Simulation summary

Task: estimate the PBEsol+SOC result for GaAlMnTi [I4/mmm] (remark: another spin order may be lower).
Answer: magnetic moment 2.38 μB per formula unit

Q: What does DFT (r2SCAN) give for NbZr$_{3}$CeN$_{5}$ [R3m]?
A: The total magnetic moment is 0.00 μB/formula unit.

Task: estimate the DFT (r2SCAN) result for GaAgCoSe$_{2}$S [P1] (remark: not the ground state).
Answer: total magnetic moment 3.0 μB per formula unit

Task: estimate the DFT (r2SCAN) result for Al$_{2}$BeSiN$_{4}$ [Pmn2$_{1}$].
Answer: magnetic moment 0.00 μB/formula unit